When Ni$_6$B$_2$P [P$\bar{6}$2m, hexagonal] is calculated with r²SCAN, the density is 7.91 g/cm³, the energy above competing phases is 73 meV/atom, the cohesive energy is 5.16 eV/atom and the states at Fermi level is 0.41 per eV per atom.

When BaAu7As [Pmmn] is calculated with r²SCAN, the bulk modulus is 92 GPa.

When Fe$_3$VO$_6$ [C2/c, monoclinic] is calculated with r2SCAN+U, the magnetisation is 0.21 T.

When zinc-blende ZnSe [F-43m] (-1.6% biaxial strain in the (001) plane) is calculated with GW (G₀W₀@PBE), the calculated band gap is 2.40 eV. In the lab, unstrained ZnSe (zincblende, F-43m) shows a band gap of 2.67 eV.

We ran r²SCAN on Li$_3$Be$_2$B [R$\bar{3}$m, rhombohedral] and found that its volume is 15.3 Å³ per atom.

When PbTeO$_3$ (lead tellurite) [P2$_1$/m, monoclinic] is calculated with r2SCAN+rVV10, the density is 7.56 g/cm³, the energy above competing phases is 45 meV/atom and the cohesive energy is 4.05 eV/atom. Experiment gives PbTeO3 (matthiasweilite, triclinic, P-1) a density of 7.314 g/cm³ (X-ray density).

When beta1-Cu$_3$Al is calculated with r2SCAN+SOC, the density of states within about 0.2 eV of the Fermi level is 0.255 states/eV per atom and the mean Fermi velocity is 12.21 10⁵ m/s.

When Ag$_2$FeSnS$_4$ [Pm, monoclinic] is calculated with r2SCAN+rVV10, the density is 4.90 g/cm³, the energy above competing phases is 80 meV/atom and the cohesive energy is 3.71 eV/atom. In the lab, Ag2FeSnS4 (hocartite, tetragonal, I-42m) shows a density of 4.77 g/cm³.

When HfMoSn$_4$ [F222, orthorhombic] is calculated with r²SCAN, the shear modulus is 45 GPa and the Young's modulus is 117 GPa.

When HfMoSi [P3m1, trigonal] is calculated with PET-MAD-S 1.6 (machine-learned potential), the volume is 17.7 Å³ per atom.

When Cs2KAu3P2 [R-3m] is calculated with HSEsol, the calculated least direct gap is 1.79 eV, the calculated band gap with spin-orbit coupling is 1.68 eV, the density is 6.49 g/cm³ and the energy above competing phases is 45 meV/atom.

We ran r²SCAN on TaSe$_2$ (tantalum diselenide) [C2/m, monoclinic] and found that its net moment is 0.00 μB per atom.

We ran r²SCAN on LiF (lithium fluoride) and found that its energy of formation is -3.17 eV per atom. In experiments on it, the formation enthalpy is -616 kJ/mol (298 K).

We ran GGA-PBE on CsI [I4/mmm] and found that its density is 2.30 g/cm³ and its cohesive energy is 2.54 eV/atom. When CsI (Pm-3m) is measured, the cohesive energy is 124.7 kcal/mol. When CsI (cubic, Pm-3m) is measured, the density is 4.51 g/cm³ (298 K).

When CaCo$_6$Ni$_6$B$_6$ [R$\bar{3}$m, rhombohedral] is calculated with a learned potential, Reuss's bound at 300 K, on a structure that the potential relaxed and DFT didn't, the Reuss bulk modulus at 300 K by a learned potential is 191.6 GPa.

We ran r²SCAN on UNpSe$_5$ [Pmmn, orthorhombic] and found that its density is 8.79 g/cm³, its cohesive energy is 4.62 eV/atom and its states at Fermi level is 0.38 per eV per atom.

When LiInI [C2/m] is calculated with r2SCAN+rVV10, the width of the clear window above the lowest plasmon is 1.38 eV, the width of the hyperbolic range of photon energy is 2.98 eV, the chroma C* is 3, the lightness L* is 84, the redness a* is 0.00 and the yellowness b* is 3.

We ran GGA-PBEsol on AlB$_3$N$_4$ [P$\bar{4}$3m, cubic] and found that its highest zone-centre vibration of the computed cell is 1019 cm⁻¹ and its energy of mixing from BN and AlN in the F-43m structure is 299.8 meV/atom.

We ran a fit to the RPA's screening (on r2SCAN's bands) on RbHTe [Pmc21] and found that its inverse range of the screening is 1.11 Å⁻¹.

When ErMn$_2$Ge$_2$ [I4/mmm, tetragonal] is calculated with r²SCAN (remark: 4f moments left out), the net moment is 0.00 μB per atom.

When WRuRhAl [P4mm, tetragonal] is calculated with r²SCAN, the energy of formation is -0.50 eV per atom.

When BaLa$_2$Cr$_2$TiO$_9$ [Cmmm, orthorhombic] is calculated with r2SCAN+U, the net moment is 0.00 μB per atom.

We ran PET-MAD-S 1.6 (machine-learned potential) on D022 niobium trialuminide (-1% [110] uniaxial strain) and found that its volume is 15.6 Å³ per atom.

When LiY$_2$Ir$_2$I$_2$ [P$\bar{3}$m1, trigonal] is calculated with a learned potential, which relaxed it where DFT didn't, the volume, as a learned potential alone relaxes it is 26.29 Å³ per atom, the formation energy, as a learned potential alone relaxes it is -1.049 eV per atom and the energy above rivals, as a learned potential alone relaxes it is 107 meV per atom.

We ran PBE+D3(BJ) on a sheet of InSe (indium monoselenide) [R3m, rhombohedral] (3 layers thick) and found that its cleavage energy is 0.32 J/m².

When ZrBeAs2 [P3m1] is calculated with HSE, the density is 5.49 g/cm³.

We ran HSE on RbYW$_2$O$_8$ [P$\bar{3}$m1, trigonal] and found that its volume is 20.6 Å³ per atom.

When CoO$_2$ (cobalt dioxide) [Pa$\bar{3}$, cubic] is calculated with r2SCAN+U, the net moment is 0.33 μB per atom.

When a Nb$_6$SnBi(210) slab [Pm$\bar{3}$, cubic] is calculated with GGA-PBEsol, the surface energy is 2.10 J/m².

When CrO (chromium(II) oxide) [R$\bar{3}$m, rhombohedral] is calculated with r2SCAN+U, the energy of formation is -1.85 eV per atom.

When Cr$_2$CF$_2$ [R3m, rhombohedral] is calculated with r2SCAN+rVV10, the density is 4.82 g/cm³, the energy above competing phases is 136 meV/atom and the cohesive energy is 4.95 eV/atom.

When CrFe$_4$Si$_3$ [Im$\bar{3}$m, cubic] is calculated with GGA-PBE, the volume is 10.7 Å³ per atom.